Computed values

r²SCAN run on Heusler ScNi2Sn [Fm-3m] finished: formation energy from the elements = -0.53 eV per atom
r²SCAN+rVV10 shifted to the HSE06 gap run on Cs2KMg2Br7 [I4/mmm] finished: static refractive index n(0) = 1.76, optical dielectric constant = 3.09, refractive index at 589 nm = 1.79, static electronic birefringence = 0.003, birefringence at 589 nm = 0.003, ν_d = 35
r²SCAN+rVV10 run on TaS2 [P-3m1] finished: layer strain upon isolation from the bulk = 0.0 %, d_interlayer (bulk) = 5.95 Å, minimum interatomic separation between neighbouring layers = 3.50 Å
r²SCAN run on orthorhombic Ga2 Mn1 O8 Po1 [Cmmm] finished: electron effective mass along the a axis = 0.35 m_e, electron effective mass along the c axis = 0.40 m_e, electron effective mass along the b axis = 0.40 m_e
r²SCAN+U run on monoclinic Bi1 Li3 Mn1 O6 [C2] finished: atomic volume = 10.6 A^3/atom
r²SCAN run on tetragonal Ge1 Hf2 [I4/mcm], uniaxially strained by -3% along [110] finished: atomic volume = 18.9 A^3/atom
r²SCAN run on tetragonal Si2 Sn1 Y5 [I4/mcm] finished: elastic modulus c11 = 125 GPa, elastic modulus c12 = 19.3 GPa, elastic modulus c13 = 49.5 GPa, elastic modulus c33 = 100 GPa, elastic modulus c44 = 50.1 GPa, elastic modulus c66 = 39.1 GPa
r²SCAN+rVV10 run on Cs2AcNpSe4 [P2/m] finished: saturation magnetization = 0.16 T
r²SCAN+rVV10 run on trigonal Bi2 Br9 Cs1 K2 [P321] finished: m_e* = 0.44 m_e
r²SCAN+rVV10 run on orthorhombic In10 Ir1 S10 [Pbam] finished: total spin magnetic moment with spin-orbit coupling = 0.95 μB per formula unit
r²SCAN run on orthorhombic TiNiSi (remark: may be too low, without LO-TO splitting) finished: phonon cut-off frequency ν_max = 445 cm-1
r²SCAN with HSE06 band edges run on BaZn2(PO4)2 [P21/c], interstitial H, in the growth that favours it most finished: formation energy at the VBM for charge state +1 = -1.84 eV, formation energy at the VBM for charge state 0 = 3.07 eV, formation energy at the VBM for charge state -1 = 6.41 eV